Calculated properties

Crystal & Symmetry & Functional & Result \\
\hline
Ta$_3$C$_2$ & #164 & DFT (r2SCAN) & magnetic moment per formula unit 0.00 μB \\
Y$_2$Ge$_5$ & #59 & DFT (r2SCAN) & total spin moment 0.00 μB per formula unit \\
MnCrF$_7$ & #20 & r²SCAN+U+rVV10 & magnetic moment 0.00 μB/formula unit \\
trigonal AlBe$_{2}$AgO$_{4}$ & #164 & DFT (r2SCAN) & magnetic moment per formula unit 0.00 μB \\